Simulation summary

FeMgCa₂Si₄O₁₂ in C2, no. 5 | r2SCAN+U | cell volume: 446.4 Å³ | number of atoms in the cell: 40
w-BN | GFN1-xTB (tight binding) | unit cell volume (4 atoms): 23.63 Å³
Ni₅Ta₆B₄ in Immm, no. 71 | PBE | volume of the conventional unit cell (Z = 2): 364.2 Å³
RuW₂ in I4/mmm, no. 139 | PET-OMAD-S (machine-learned potential) | unit cell volume (Z = 2): 90.94 Å³ | volume per atom: 15.16 Å³
AlAgTl₂Cl₆ in P3̄m1, no. 164 | r2SCAN+rVV10 | cell volume: 264.3 Å³ | number of atoms in the cell: 10
CuYS₂ in P2/m, no. 10 | PET-OMat-S (machine-learned potential) | volume of the conventional unit cell (8 atoms): 164.0 Å³
WSnS₂Se₂ in P2/m, no. 10 | rev-vdW-DF2 | volume of the unit cell: 135.0 Å³ | number of atoms in the cell: 6
Mg2Co2Si3 in C2/m | PBEsol | volume of the unit cell (Z = 2): 191.6 Å³ | volume per atom: 13.69 Å³
Fe₂Nb₄N in Fd3̄m, no. 227 | r2SCAN | conventional cell volume: 1596 Å³ | number of atoms in the cell: 112 | volume per atom: 14.25 Å³
wolframite-type TaScO₄ in P2/c, no. 13 | r2SCAN | volume of the conventional unit cell: 139.7 Å³ | number of atoms in the cell: 12
SnCa₂Se₂S in Imm2, no. 44 | MACE-MPA-0 (machine-learned potential) | unit-cell volume (12 atoms): 316.6 Å³
Nb₂N in Pnma, no. 62 | r2SCAN | unit cell volume: 162.2 Å³ | number of atoms in the cell: 12